r2SCAN+U shifted to the HSE06 gap gives K3UI2Cl6 (space group C2/m) a 589 nm refractive index along an indicatrix axis inclined at 33° to a of 1.68, a refractive index n_b at 589 nm of 2.03 and a principal index of refraction at λ = 589 nm with vibration direction 32° from c of 2.08.

r2SCAN shifted to the HSE06 gap with spin–orbit coupling gives BaPbOsO6 (space group P312) a refractive index for 589 nm light polarised normal to the c axis of 1.15 and a refractive index at 589 nm for light polarized along c of 2.60.